tetragonal HfO2(001)/c-BN(100) interface, fit 2 / r2SCAN+rVV10 with HSE06 band edges / E_v(film) - E_v(substrate) -1.94 eV / E_c(film) - E_c(substrate) -1.43 eV
CrNi9Ga2 (P4/mmm) / r2SCAN / logarithmic volume derivative of the magnetic moment 2.50 / bulk modulus (K) 203 GPa
W2Mo2S5Te3 (P3m1), Sc substituting for W (next to 6 S), 1 in 6 / rVV10 (remark: doubtful) / total spin moment per cell 0.212 μB / largest on-site spin moment 0.036 μB
Au3ZnSb2 (No. 139) / r2SCAN / average Bader charge of Au -0.58 e / average Bader charge of Zn 0.58 e / average Bader charge of Sb 0.58 e